formula, space group, case, experimental value, functional, remark, result
Pb₅Se₃Te₂, "C2/m, monoclinic", pressurized to 1.5 GPa, -, MACE-MPA-0 (machine-learned potential), -, volume 31.2 Å³ per atom
Ba₂Au₄Zn₃In, "P4̄m2, tetragonal", -, -, r2SCAN, -, quadrupole coupling size (In) 33.3 MHz; highest NQR line (In) 5.55 MHz
Rh₄Al, "I4/m, tetragonal", -, -, r2SCAN, -, volume 13.7 Å³ per atom
BiIn3Te2, P-3m1, -, -, r2SCAN+rVV10, -, shear modulus 21 GPa; Young's modulus 55 GPa
Hf₃Pb₂CN, "P2₁/m, monoclinic", -, -, r2SCAN, -, net magnetic moment 0.00 μB per atom
GaAlO₂, "R3̄m, rhombohedral", evaluated at temperature T = 300 K, -, r2SCAN, "These force constants put the top of the spectrum at 736 cm⁻¹, where frozen waves give 822, so the fit is doubtful", cubic forces at classical thermal displacements percent of harmonic 13; four phonon percent of heat carrying phonons scattering 15; tunnelling percent of conductivity 0.00
KAgC2N2, R-3m, -, "KAgC2N2 (P-31c): refractive index = 1.63 (at 589 nm, along c, 298 K)", HSE06+BSE, -, binding energy of the lowest direct exciton 1.719 eV; energy of the lowest bright exciton 2.998 eV; onset of strong absorption (10 per μm) 2.825 eV; reflectance at 589 nm 8.336 %; refractive index at 589 nm 1.812
BaTeF₆, "Fdd2, orthorhombic", -, -, r2SCAN, signs depend on the cell's orientation, electrons' part of the Pockels coefficient (r33) 0.21 pm/V; electrons' part of the Pockels coefficient (r42) 0.18 pm/V; electrons' part of the Pockels coefficient (r23) 0.17 pm/V; electrons' part of the Pockels coefficient (r51) -0.03 pm/V; electrons' part of the Pockels coefficient (r13) -0.03 pm/V